Compound & Space group & Method & Remark & Total magnetic moment per formula unit [μB] \\
\hline
orthorhombic As2 Ga1 Sc1 & Pmc2$_{1}$, #26 & r²SCAN & - & 0.00 \\
CsInSn2Te6 & P1 & r²SCAN & - & 0.00 \\
trigonal Fe6 O1 & P$\bar{3}$1m, #162 & GGA-PBEsol & another spin order may be lower & 14.23 \\
Fe7Co & Fm-3m & GGA-PBEsol & doubtful; another spin order may be lower & 3.05 \\
BeTi4O9 & C2/c & r²SCAN & - & 0.00 \\
orthorhombic Rh3 Ru5 & Pmm2, #25 & r²SCAN & - & 0.00 \\
rhombohedral Fe1 O24 P6 Ti2 Y1 Zn2 & R3, #146 & r2SCAN+U & the magnetic order is undecided & 5.00 \\
orthorhombic Co2 Gd2 Ge5 Si1 & Amm2, #38 & HISS & another spin order may be lower & 13.88 \\
PdCrF6 & P-1 & r²SCAN & - & 0.00 \\
In10Si2O19 & Cmc21 & HSE & - & 0.00 \\
orthorhombic Mn2 Ni3 Rh1 Sc2 & Fmmm, #69 & optB86b-vdW & another spin order may be lower & 8.39 \\
Ca3WInAs5 & P-1 & r²SCAN & - & 0.00 \\
tetragonal Mg1 P1 Rb1 & P4/nmm, #129 & r2SCAN+rVV10 & - & 0.00 \\
tetragonal B1 Co1 N1 Y1 & P4/nmm, #129 & r²SCAN & - & 0.00 \\
cubic Ga1 Ge1 Mn2 & Fm$\bar{3}$m, #225 & HSE & another spin order may be lower & 8.61 \\
tetragonal C2 Fe1 Y1 & P4/nmm, #129 & GGA-PBEsol & another spin order may be lower & 0.77 \\